DFT results

PBEsol run on Y2S3 (Ia-3) finished: volume of the unit cell = 1980 Å³, number of formula units Z = 16
r²SCAN run on LaZnAl2Si (I4mm) finished: unit-cell volume = 193.7 Å³, number of atoms in the cell = 10